Calculated properties

silicon(IV) oxide (C2221), substitutional F impurity at the O site, Wyckoff position 8c at (0.16, 0.22, 0.95)
functional: r2SCAN with HSE06 band edges
zero-phonon line energy E_ZPL for capture of a hole by the defect with charge 0: 4.77 eV
dFC (hole capture, initial charge state 0): 2.92 eV
mean phonon energy Eph for capture of a hole by the 0 charge state: 55 meV
HR factor S, lower limit (h⁺ capture, charge state 0): 52.8
classical activation barrier to radiationless hole capture at a centre of charge 0: 0.29 eV
vertical emission energy for radiative hole capture by the 0 state: 1.86 eV

Mo1 O12 Se3 Y2 (P-1), substitutional Zr impurity at the Y site, Wyckoff 2i, at 0.2 0.18 0.17 in direct coordinates
functional: r2SCAN with HSE06 band edges
remark: further charges may be stable
zero-phonon line energy E_ZPL for capture of a hole by the defect with charge 0: 3.21 eV
dFC (hole capture, initial charge state 0): 0.87 eV
mean phonon energy Eph for capture of a hole by the 0 charge state: 77 meV
HR factor S, lower limit (h⁺ capture, charge state 0): 11.3
classical activation barrier to radiationless hole capture at a centre of charge 0: 1.57 eV
vertical emission energy for radiative hole capture by the 0 state: 2.34 eV

carborundum (P3m1), interstitial Si
functional: r2SCAN with HSE06 band edges
remark: further charges may be stable
zero-phonon line energy E_ZPL for capture of a hole by the defect with charge +3: 1.35 eV
dFC (hole capture, initial charge state +3): 0.16 eV
mean phonon energy Eph for capture of a hole by the +3 charge state: 84 meV
HR factor S, lower limit (h⁺ capture, charge state +3): 2.0
classical activation barrier to radiationless hole capture at a centre of charge +3: 2.14 eV
vertical emission energy for radiative hole capture by the +3 state: 1.19 eV

Sr2ScSbO6 (P21/c), Li on Sr's site
functional: r2SCAN with HSE06 band edges
zero-phonon line for electron capture in charge state 0: 4.80 eV
lattice reorganization energy λ (e⁻ capture, initial q = 0): 1.11 eV
average vibrational quantum for electron capture by a centre of charge 0: 57 meV
Huang–Rhys factor (lower bound) for electron capture in the 0 charge state: 19.5
classical CC-diagram barrier to nonradiative electron trapping by a defect of charge 0: 3.09 eV
emission peak energy for radiative electron capture in charge state 0: 3.69 eV